DFT results

Compound & Space group & Theory & Electron count per formula unit in the interstitial region \\
\hline
Ca₂Mg₂Al₁₅ & R3̄m & r2SCAN meta-GGA & 0.05 \\
Sc₃PtO & Cmcm & r2SCAN meta-GGA & 0.15 \\
LaZr₂Cu & P4mm & r2SCAN meta-GGA & 0.13 \\
La₆Zn₂N & P2₁/c & r2SCAN meta-GGA & 0.23 \\
Hf₃TiCu₂ & P4mm & r2SCAN meta-GGA & 0.25 \\
Ba12Ag6Al & Im-3 & r2SCAN meta-GGA & 0.83 \\
Nd₅Bi₃ & P6₃/mcm & r2SCAN+rVV10 & 0.02 \\
Ca₅Sn₂Bi & I4/mcm & r2SCAN meta-GGA & 0.36 \\
Y3Mg11 & Immm & r2SCAN meta-GGA & 0.74 \\
BaNi & P6₃/mmc & r2SCAN+rVV10 & 0.02 \\
Ca₃Ir₃Si₈ & F4̄3m & r2SCAN meta-GGA & 0.19 \\
BaEu & P4/nmm & r2SCAN meta-GGA & 0.03 \\
Sr₆BiSe₄ & Cmcm & r2SCAN+rVV10 & 0.32 \\
Sc₁₂Ni₆Ge & Im3̄ & r2SCAN meta-GGA & 0.96 \\
Sr₆Sn₂O & P2₁/c & r2SCAN meta-GGA & 0.91 \\
Ba5Sr7 & Pmm2 & r2SCAN meta-GGA & 0.62 \\
La8Co3Ni2 & C2/m & r2SCAN meta-GGA & 0.04 \\
La₆Au₂O & P2₁/c & r2SCAN meta-GGA & 0.16 \\
Y₁₂Co₆Pd & Im3̄ & r2SCAN meta-GGA & 1.50 \\
La3Ni2 & R-3c & r2SCAN meta-GGA & 0.12 \\